compound  space group  functional  remark  result
2H-silicon  -  DFT-r2SCAN  -  volume of the conventional unit cell 80.48 Å³; number of atoms in the cell 4
delta′-dititanium nitride  -  DFT-r2SCAN  -  unit cell volume (Z = 4) 151.5 Å³
UAl2  Fd-3m  AM05  -  unit cell volume (24 atoms) 437.5 Å³
sodium nickel oxide Na2NiO2  I4/mmm, tetragonal  MACE-MPA-0 (machine-learned potential)  not the ground state  cell volume V (10 atoms) 146.4 Å³
Zr3PdNiCuAl3  P-6, hexagonal  DFT-PBEsol  -  volume of the unit cell (9 atoms) 147.3 Å³; volume per atom 16.36 Å³
lithium copper oxide LiCuO2  C2/m, monoclinic  DFT-PBEsol  -  cell volume (Z = 2) 74.56 Å³
mercury zinc sulfide HgZn3S4  P3m1, trigonal  DFT-PBEsol  -  unit cell volume 165.4 Å³; number of formula units Z 1
Ti-Co-Al compound TiCo4Al  F-43m, cubic  DFT-r2SCAN  -  cell volume V (24 atoms) 278.4 Å³